Calculations on PbGeBi2 in R3m with PET-MAD-S 1.6 (machine-learned potential) (remark: doubtful: it relaxed to a cell whose proportions differ from the given one's by over 8%) yield a volume of the unit cell (hexagonal axes, 12 atoms) of 379.7 Å³ and a volume per atom of 31.64 Å³.
Calculations on Ge5SSe3Te in #107 with r2SCAN+SOC yield a volume of the conventional unit cell (20 atoms) of 468.7 Å³.